We ran r²SCAN on rhombohedral Mn₃Ge₂ (R3̄m, #166) and found that its mean energy of a set of vacancies is 1.50 eV.
We ran r²SCAN on orthorhombic Ni₂Mn₂GeSi (Pmn2₁, #31) and found that its mean energy of a set of vacancies is 1.27 eV.